BiMgO$_6$SiY (No. 7) / r2SCAN / formation energy -2.76 eV/atom
AuCu$_2$In$_2$ (No. 156) / PBEsol / formation energy -0.09 eV/atom
CeCoH$_8$Li$_2$ (No. 164) / r2SCAN / formation energy -0.46 eV/atom
Ga$_3$Ir$_3$NbTa$_2$ (No. 40) / LDA (remark: doubtful: it includes the strain energy of another functional's geometry) / formation energy -0.57 eV/atom
MgPd$_2$Sc$_3$ (No. 123) / PBEsol / formation energy -0.60 eV/atom
Mg3Rh3In (R-3m) / r2SCAN / formation energy -0.52 eV/atom
SrAlSiH (P3m1) / r2SCAN / formation energy -0.53 eV/atom
Co3Si (Pm-3m), spins ferromagnetic / MS1 (remark: doubtful) / formation energy -0.26 eV/atom
Ge$_7$La$_4$Ni$_6$Pt$_2$Si (No. 121) / HSE06 / formation energy -0.84 eV/atom
ISY (No. 59) / r2SCAN+rVV10 / formation energy -2.08 eV/atom
Ba$_2$Ge$_4$Pt$_5$ (No. 64) / r2SCAN / formation energy -0.78 eV/atom
CuAu2Zn (P4/mmm) / r2SCAN / formation energy -0.14 eV/atom
CaGeZn (No. 194) / r2SCAN / formation energy -0.62 eV/atom
PbPo$_2$Sn (No. 166) / r2SCAN+SOC (remark: doubtful: it includes the strain energy of another functional's geometry) / formation energy -0.13 eV/atom
Gd2YMg3AuGa2 (Amm2) / r2SCAN / formation energy -0.63 eV/atom
AgNRuSr$_2$ (No. 123) / r2SCAN+SOC / formation energy -0.42 eV/atom